DFT results

According to r2SCAN, InSn [P4/mmm] has a density of states N(E) averaged over approximately EF ± 0.4 eV of 0.497 states/eV per atom.
At the PBE level, substitutional silicon on the gallium site (SiGa) in AlGaNP [Pmm2] (substituted fraction x = 1/8) shows a density of states N(E) averaged over approximately EF ± 0.4 eV of 0.062 states/eV per atom.
According to PBEsol, substitutional tantalum on the vanadium site (Ta(V)) (next to 4 Si and 10 V) in V3Si [P42/mmc] (8.33% Ta-doped, under +1.5% (001) epitaxial strain) (remark: doubtful: the average over energy may be far from the value at the Fermi level itself, and can even change the other way) has a density of states N(E) averaged over approximately EF ± 0.4 eV of 1.126 states/eV per atom.
According to PBEsol, Al2RhIr [P4/mmm] (superlattice with a 2 + 2 repeat) (remark: doubtful) has a density of states N(E) averaged over approximately EF ± 0.4 eV of 0.263 states/eV per atom.